TiIrSi [#62]
functional: r²SCAN
magnetic moment: 0.00 μB per formula unit

LaOI (lanthanum oxyiodide) [#129]
functional: r2SCAN+D4
total spin moment: 0.00 μB/formula unit

PtSiS [#160]
functional: r2SCAN+D4
magnetic moment per formula unit: 0.00 μB

CoPdNi2N [#123]
functional: r2SCAN+SOC
total spin moment per formula unit: 3.31 μB

Pd6NiBi [P4/mmm]
functional: LDA (VWN)
remark: another spin order may be lower
total magnetic moment: 1.03 μB per formula unit

PaUZn2 [F-43m]
functional: GGA-PBE
net moment per formula unit: 4.22 μB

K2CoSe2 [#72]
functional: r2SCAN+rVV10
magnetic moment: 0.00 μB/formula unit

Mn2N (dimanganese nitride) [#129]
functional: r²SCAN
magnetic moment: 0.00 μB per formula unit

RbNbO3 (rubidium niobate) [#87]
functional: r²SCAN
total spin moment: 0.00 μB/formula unit

K3VO4 (tripotassium vanadate) [#198]
functional: r2SCAN+U
magnetic moment: 0.00 μB/formula unit

V2MoSe6 [#194]
functional: r2SCAN+rVV10
remark: the magnetic order is undecided
magnetic moment: 0.00 μB per formula unit

MnPdNi2 [#47]
functional: GGA-PBEsol
total magnetic moment: 0.00 μB per formula unit

SrEuAu2 [#62]
functional: PBE+U
magnetic moment: 0.00 μB/formula unit

Na2GeTeO6 [#146]
functional: r2SCAN+rVV10
total magnetic moment per formula unit: 0.00 μB

PbFeCO4 [#64]
functional: PBE+U
total magnetic moment per formula unit: 0.00 μB

TlBiO2 [#81]
functional: r2SCAN+rVV10
net moment: 0.00 μB/formula unit